Calculated properties

tetragonal Rh$_3$BeH in P4/mmm by PBEsol => crystal density 10.51 g/cm³, total density of states (TDOS) at E$_F$ 1.01 per eV per atom
tetragonal BiCdO$_2$Br in I4mm by r²SCAN+rVV10 => crystal density 7.68 g/cm³, atomisation energy per atom 3.48 eV atom⁻¹
orthorhombic In$_5$GaN$_6$ in Pmm2, (001) in-plane biaxial strain of +1.5% by MACE-MPA-0 (machine-learned potential) => strain energy per atom 2.768 meV per atom, half-trace of the in-plane stress tensor (compression negative) 1.904 GPa
NaLiOs2O6 in Pc by r2SCAN => computed electronic band gap 0.53 eV